According to MACE-MPA-0 (machine-learned potential), MgZn₅O₆ (P31m) has a unit-cell volume (Z = 1) of 148.3 Å³.